compound & space group & method & remark & result \\
\hline
Nb2Ru & P-3m1 & r2SCAN+rVV10 & - & unit cell volume (6 atoms) 97.38 Å³ \\
CdCl2 & R-3m & r2SCAN+D3(BJ) & - & unit cell volume (hexagonal axes) 223.5 Å³; number of atoms in the cell 9; volume per atom 24.83 Å³ \\
MnTe$_{2}$ (manganese ditelluride) & Pa$\bar{3}$, #205 & GGA-PBE & doubtful & unit cell volume 311.3 Å³; number of formula units Z 4 \\
TiAuCuZn & F-43m & r²SCAN & - & unit cell volume 235.5 Å³; number of atoms in the cell 16 \\
Sc2O2S & P63/mmc & r²SCAN & - & unit cell volume (Z = 2) 135.2 Å³ \\
MgY3N & Pmmm & GGA-PBEsol & - & unit cell volume (Z = 1) 114.4 Å³ \\
Zn$_{2}$CsI$_{5}$ & C2, #5 & HSE12+SOC & - & unit cell volume (16 atoms) 715.5 Å³; volume per atom 44.72 Å³ \\
CrNb2O6 & P42/mnm & r²SCAN & - & unit cell volume 200.5 Å³; number of formula units Z 2 \\
Pt2CuZn & P4/mmm & r²SCAN & - & unit cell volume (4 atoms) 55.20 Å³ \\
SrCuS2O6 & P21 & r²SCAN & - & unit cell volume (80 atoms) 1090 Å³ \\
Zn$_{3}$Mg$_{3}$Se$_{5}$Te & P3m1, #156 & GGA-PBEsol & - & unit cell volume (12 atoms) 302.4 Å³ \\
AlInPt & Pnma, #62 & r²SCAN & - & unit cell volume (Z = 4) 212.5 Å³; volume per atom 17.71 Å³ \\
HfScInAl & I4/mmm & GGA-PBEsol & - & unit cell volume 316.4 Å³; number of atoms in the cell 16 \\
NiMn$_{7}$Si$_{12}$P & Cc, #9 & r²SCAN & - & unit cell volume 991.2 Å³; number of atoms in the cell 84 \\
VCo2Al & Fm-3m & r²SCAN & - & unit cell volume 187.1 Å³; number of atoms in the cell 16 \\
SrBaO$_{2}$ & Cmmm, #65 & GGA-PBEsol & doubtful: two programs disagree under PBEsol & unit cell volume 389.4 Å³; number of formula units Z 4 \\
HgPbK$_{2}$S$_{4}$ & I$\bar{4}$2m, #121 & r2SCAN+rVV10 & - & unit cell volume 408.0 Å³; number of atoms in the cell 16 \\
Nb$_{15}$Cu$_{2}$Ba$_{10}$Rb$_{3}$O$_{50}$ & Pm, #6 & r²SCAN & - & unit cell volume (Z = 1) 1233 Å³; volume per atom 15.41 Å³ \\
Mo$_{2}$TiHfO$_{8}$ & P2, #3 & MACE-MPA-0 (machine-learned potential) & - & unit cell volume 160.9 Å³; number of atoms in the cell 12 \\
AlN (aluminum nitride) & - & PBE+D4 & - & unit cell volume (4 atoms) 41.54 Å³; volume per atom 10.39 Å³ \\
ScNbO$_{4}$ (scandium niobate) & P$\bar{4}$m2, #115 & r²SCAN & - & unit cell volume 63.55 Å³; number of formula units Z 1 \\
CaSrAs & I4/mmm, #139 & r2SCANh & - & unit cell volume 359.9 Å³; number of formula units Z 4 \\
BiIn$_{2}$SbS$_{6}$ & Pmn2$_{1}$, #31 & r²SCAN & - & unit cell volume (20 atoms) 492.1 Å³; volume per atom 24.61 Å³ \\
Al4AsSb3 & P3m1 & PET-OMat-S (machine-learned potential) & - & unit cell volume 228.1 Å³; number of formula units Z 1; volume per atom 28.51 Å³ \\
HfO2 & P-31m & r2SCAN+U & - & unit cell volume (Z = 3) 111.1 Å³ \\
VMoO$_{5}$ (vanadyl molybdate) & P4/n, #85 & r2SCAN+D3(BJ)-ATM & - & unit cell volume 181.4 Å³; number of formula units Z 2 \\
Zn$_{2}$PtSr$_{2}$ & C2/m, #12 & r²SCAN & - & unit cell volume 529.6 Å³; number of atoms in the cell 20; volume per atom 26.48 Å³ \\
BaIn6Al2 & P4/mmm & r2SCAN+SOC & - & unit cell volume 239.6 Å³; number of atoms in the cell 9; volume per atom 26.62 Å³ \\
PbSrTl$_{2}$O$_{6}$ & R3, #146 & r²SCAN & - & unit cell volume (hexagonal axes) 454.2 Å³; number of formula units Z 3 \\
MoW$_{2}$Nb$_{2}$ & I4/mmm, #139 & GGA-PBE & - & unit cell volume 168.1 Å³; number of formula units Z 2; volume per atom 16.81 Å³ \\
NiRb$_{2}$H$_{4}$ & I4/mmm, #139 & GGA-PBEsol & - & unit cell volume 269.3 Å³; number of formula units Z 2; volume per atom 19.24 Å³ \\
GaNi$_{3}$Te$_{2}$ & R3m, #160 & r2SCAN+rVV10 & - & unit cell volume (hexagonal axes, Z = 3) 330.7 Å³ \\